* In3Sb2 [P-3m1]: r2SCAN+rVV10 formation energy 0.0 eV/atom